Calculated properties

Crystal	Symmetry	Theory	Result
Li3AgZn	R3m	r²SCAN	cell volume V (hexagonal axes) 234.9 Å³; number of atoms in the cell 15
V$_{4}$CrMn	P4/mmm, tetragonal	SCAN+rVV10	volume of the unit cell (6 atoms) 73.03 Å³
Zn$_{3}$S$_{2}$Se	P3m1, trigonal	PET-MAD-S 1.6 (machine-learned potential)	conventional cell volume 123.6 Å³; number of atoms in the cell 6
NaHf$_{8}$BeTe$_{4}$	I$\bar{4}$, tetragonal	r²SCAN+rVV10	volume of the unit cell 708.4 Å³; number of atoms in the cell 28
Ba2Mg4Au2ZnCd	P4mm	PET-OMat-S (machine-learned potential)	volume of the conventional unit cell 538.3 Å³; number of formula units Z 2
Be$_{4}$CdTe$_{5}$	I$\bar{4}$m2, tetragonal	r²SCAN	cell volume V 498.7 Å³; number of atoms in the cell 20; volume per atom 24.94 Å³
Ra$_{2}$PdH$_{4}$	P$\bar{3}$m1, trigonal	r²SCAN	cell volume V 276.9 Å³; number of atoms in the cell 14
Li$_{6}$Ni$_{2}$CuN$_{3}$	R$\bar{3}$, rhombohedral	GGA-PBEsol	volume of the unit cell (hexagonal axes, 36 atoms) 379.8 Å³; volume per atom 10.55 Å³
Ga$_{7}$BIn$_{4}$P$_{8}$As$_{4}$	Fmm2, orthorhombic	PET-OMat-S (machine-learned potential)	unit-cell volume (Z = 4) 2171 Å³
Co$_{2}$Al$_{3}$	P$\bar{3}$m1, trigonal	OFR2	volume of the conventional unit cell (Z = 1) 66.22 Å³; volume per atom 13.24 Å³
Na$_{2}$Pd$_{5}$AlI$_{2}$Cl$_{2}$	I4/mmm, tetragonal	r²SCAN+rVV10	cell volume V (24 atoms) 526.3 Å³
4H-stannic sulfide	-	DFT-LDA	volume of the unit cell (6 atoms) 130.4 Å³; volume per atom 21.74 Å³
Ru2N	Pnnm	OFR2	unit cell volume (6 atoms) 68.11 Å³; volume per atom 11.35 Å³
Sc$_{2}$SeTe$_{2}$	P$\bar{6}$m2, hexagonal	PET-OMAD-S (machine-learned potential)	cell volume V (Z = 1) 147.4 Å³
B1 magnesium selenide	-	revPBE	unit cell volume (8 atoms) 170.5 Å³
ZrTiSe4	P-4m2	MACE-MPA-0 (machine-learned potential)	volume of the unit cell 136.2 Å³; number of formula units Z 1
CdAl$_{4}$Sb$_{4}$Se	Cm, monoclinic	TM	unit cell volume 576.7 Å³; number of formula units Z 2
TaNbN	P4/nmm, tetragonal	TPSS	unit cell volume 79.48 Å³; number of formula units Z 2
LiNbIrTl	F$\bar{4}$3m, cubic	WC	unit-cell volume (16 atoms) 257.6 Å³
Ta$_{10}$Rh$_{5}$H$_{4}$	P4$_{2}$/mnm, tetragonal	r²SCAN+rVV10	unit cell volume 511.9 Å³; number of formula units Z 2; volume per atom 13.47 Å³
MoAuSe4	P2/m	SevenNet-0 (machine-learned potential)	unit cell volume 143.2 Å³; number of formula units Z 1
WPd$_{7}$	I4/mmm, tetragonal	EAM (force field)	cell volume V (Z = 2) 243.6 Å³
BeCu$_{2}$GeS$_{4}$	I$\bar{4}$, tetragonal	r²SCAN	volume of the unit cell (Z = 2) 274.1 Å³
Pd5In	P-62m	HSE	unit-cell volume 93.96 Å³; number of atoms in the cell 6; volume per atom 15.66 Å³